Computed values

Ba2YInTe5 (Cmc2_1, No. 36); PBE+D3; formation energy from the elements: -1.3 eV/atom
La2Rh3Ga2 (Cmcm, No. 63); r²SCAN; lightness (L*): 79; color coordinate a*: 2; yellowness (b*): 2; C* (CIELAB color): 3
MgZr2 (R-3m, No. 166); r²SCAN; superconducting gap Δ: 0.20 meV; relative spread of SC gap values: 54 %; λ_L: 71 nm; coherence length in the superconducting state: 340 nm; renormalized Sommerfeld coefficient γ_0(1 + λ_ep): 4.8 mJ/(K² mol of formula units); density of states at the Fermi level for both spins: 0.44 per eV per atom
KMnP4O12 (C2/m); r2SCAN+U; dE_g/dP: 50.4 meV/GPa; calculated change in band gap per unit volumetric strain: -2.21 eV; calculated direct band gap deformation potential ∂E_g,dir/∂ln V: -2.22 eV; slope of ln(magnetic moment) vs. ln(volume): 0.06; bulk modulus: 43.8 GPa
TiSiO4 (I41md); r²SCAN; atomic volume: 9 Å³ per atom
CoPdAg2In (P3m1), +0.8% biaxial strain in the (0001) plane; PBEsol+DMFT; max. long-lived d moment (PM state): 1.890 Bohr magnetons; largest instantaneous d-shell magnetic moment: 1.969 Bohr magnetons
Tl2HgSn3Cl8 (R3m, No. 160); r2SCAN+rVV10; tin electric field gradient (V_zz): -6.16 ×10²¹ V/m²; electric field gradient asymmetry η at the tin nucleus: 0.64
BaCa2Au3 (Cmmm, No. 65); r²SCAN; occupation n_5p per Ba atom: 6.0; occupied Ba 5p band center relative to the Fermi level: -14.12 eV; occupation n_5d per Au atom: 9.8; occupied Au 5d band center relative to the Fermi level: -4.68 eV
Hf5Ru6Zn (Immm, No. 71), 99Ru nuclear gamma resonance (NGR) spectrum; r²SCAN; site-averaged isomer shift δ_IS (rel. to Ru metal): -0.18 mm/s
HfZr4Se5Te5 (P3m1, No. 156), cell parameters taken from HfTi4Se5Te5; HSE; calculated bandgap energy: 0.0 eV
Sc2ZrRu2 (Cmmm, No. 65), 99Ru nuclear gamma resonance (NGR) spectrum; r²SCAN; δ_IS (Ru, rel. to Ru metal): 0.03 mm/s; Ru quadrupole coupling constant: 0.35 mm/s; ruthenium electric field gradient (V_zz): 4.50 ×10²¹ V/m²; electric field gradient asymmetry η at the ruthenium nucleus: 0.33
RhTe6Br3 (R-3c, No. 167); AMSET without the carriers' screening of phonons (r2SCAN's bands fitted to HSE06's, with spin-orbit coupling); relative contribution of polar optical phonons to hole scattering in the pure crystal at 600 K: 95 %; best-to-worst-axis S²σ ratio at 600 K from AMSET, at the hole concentration that maximises the best-axis S²σ: 1.4; AMSET best-axis power factor S²σ at optimal hole doping at 600 K: 9.0 μW/(cm K²); AMSET electrical conductivity at 600 K for a hole concentration of 10¹⁹ cm⁻³: 15 S/cm; μ_h (p = 10¹⁹ cm⁻³, 600 K, AMSET): 10 cm² V⁻¹ s⁻¹
Zr3Sn2Se8 (C2/m); r2SCAN+rVV10; VB1–VB2 splitting: 0.55 eV
ScInO3 (R-3, No. 148), N_O center, Δμ at the growth limit of lowest defect ΔH_f; r2SCAN with HSE06 band edges (remark: further charges may be stable); energy of defect formation with the Fermi level at the gap centre: 3.01 eV
Cs2HgSn3Se8 (P2_12_12_1, No. 19); r2SCAN+D4; formation energy from the elements: -0.7 eV/atom
LaZnGa (P6_3/mmc, No. 194); r²SCAN; out-of-plane (c-axis) ρλ product: 35.71 10⁻¹⁶ Ω m²
Y2Cu3InGa4 (C222), Sn substituting for Ga (site 1 of 3), 1 in 12; r²SCAN; substitutional energy: 0.4 eV
TaNb6Ru (I4/mmm, No. 139); r²SCAN; density of states at the Fermi level with spin-orbit coupling: 0.80 per eV per atom; cohesive energy including spin-orbit coupling: 6.59 eV/atom
Ba2SrO3 (P-3m1, No. 164), T/K = 300; r²SCAN; phonon frequency at 50% of cumulative κ_lat (grain size 100 nm): 79 cm^-1; phonon frequency at 90% of cumulative κ_lat (grain size 100 nm): 333 cm^-1
Nb4Au3 (P6/mmm, No. 191); r2SCAN+rVV10; DOS within ~0.2 eV of E_F: 0.895 states/eV per atom
ZrPd2Cu (I4/mmm, No. 139), -4.5% biaxial strain in (110), no Poisson relaxation; SevenNet-l3i5 (machine-learned potential); strain-induced change in total energy: 76.99 meV/atom; average of the two in-plane principal stresses (tension taken as positive): -18.40 GPa
WRh3 (Pm-3m, No. 221), (311) face, film thickness 10.4 Å; HSE; DOS within ~0.2 eV of E_F: 0.568 states/eV per atom
Ba2Fe2Ge2N (C2/m, No. 12); r²SCAN; C11: 129 GPa; C12: 15.5 GPa; C13: 22.8 GPa; C22: 112 GPa; C23: 31.0 GPa; C33: 69.2 GPa
lithium iron nitride (Ibam, No. 72), T/K = 300; r²SCAN; upper cut-off frequency enclosing 50% of the integrated spectral thermal conductivity κ(ω): 134 cm^-1; upper cut-off frequency enclosing 90% of the integrated spectral thermal conductivity κ(ω): 338 cm^-1